Computed values

1. trigonal NaCaPuBr6 [P-31c]: r²SCAN+U convex hull distance ΔE_hull 5 meV atom⁻¹, density 4.27 g/cm³
2. monoclinic Rb2CeBiSe4 [P2/m]: r²SCAN+rVV10 convex hull distance ΔE_hull 0.0 meV atom⁻¹, E_coh per atom 3.89 eV atom⁻¹, density 5.38 g/cm³
3. monoclinic Tl3CePm2S6 [C2/m]: r²SCAN+rVV10 (remark: 4f levels left out) convex hull distance ΔE_hull 0.0 meV atom⁻¹, density 6.21 g/cm³, net magnetic moment excluding Pm 4f moments 1 μB per formula unit
4. EuFeP2O7 [P-1]: r²SCAN+U convex hull distance ΔE_hull 15 meV atom⁻¹, density 4.72 g/cm³